First-principles data

When CdPb3Sn2Se4Te2 (C2) is calculated with r²SCAN, the cell volume V (Z = 2) is 711.6 Å³. When MnGe (P6/mmm) is calculated with LDA, the unit-cell volume is 84.32 Å³, the number of formula units Z is 3 and the volume per atom is 14.05 Å³.